[r²SCAN+rVV10] monoclinic CuNbS₃ (copper niobium sulfide) (No. 12): total magnetic moment = 0.00 μB per formula unit
[DFT-r2SCAN] α-Al₂BaGe₂: net magnetic moment = 0.00 μB/formula unit
[r²SCAN+rVV10] rhombohedral LiReMn₂H₆ (lithium rhenium manganese hydride) (No. 148): total spin moment per formula unit = 0.00 μB
[DFT-r2SCAN] tetragonal HgNa₂SiS₄ (No. 82): magnetic moment = 0.00 μB per formula unit
[DFT-r2SCAN] rhombohedral ZnPoF₆ (No. 148): magnetic moment = 0.00 μB/formula unit
[DFT-r2SCAN] HP-bismuth sesquioxide: magnetic moment = 0.00 μB per formula unit
[DFT-r2SCAN] tetragonal EuFCl (No. 129): total spin moment per formula unit = 7.00 μB
[DFT-r2SCAN] Dion–Jacobson layered perovskite Nb₃Ba₂CsO₁₀: total magnetic moment = 0.00 μB/formula unit
[DFT-r2SCAN] tetragonal Fe₂NiIr intermetallic (No. 139): magnetic moment per formula unit = 0.00 μB
[r²SCAN+rVV10] trigonal SrMg₂As₂ (strontium magnesium arsenide) (No. 164): total magnetic moment = 0.00 μB per formula unit
[HSE03] tetragonal Mn₂RhGe (manganese rhodium germanide) (No. 123) (remark: other calculations of this phase find no net moment): magnetic moment per formula unit = 8.29 μB
[DFT-PBE] Co2RuSi (Fm-3m) (remark: another spin order may be lower): magnetic moment = 4.02 μB/formula unit